Simulation summary

With DFT (r2SCAN), we obtain for LaRhZn11 (C2/m) a modulus of elasticity in shear of 46.5 GPa, a tensile modulus of 120 GPa, a Poisson's ratio ν of 0.29, a ρ_calc of 7.80 g cm⁻³, a K of 95.3 GPa and an elastic anisotropy (universal index) of 0.51.
Calculations on Be2PI (I-42d) with DFT (r2SCAN) yield a ρ_calc of 3.68 g cm⁻³, a signed distance to the hull of all other phases (positive above) of 111 meV/atom and an E_coh of 3.41 eV per atom.
With DFT (r2SCAN), we obtain for ZnAl2 (Pnma) a Fermi-level density of states of 0.34 per eV per atom.
With DFT (PBEsol), we obtain for the Nb4VMn5(110) surface (P4/mmm) (4.2 Å film) (remark: doubtful) a WF of 4.41 eV.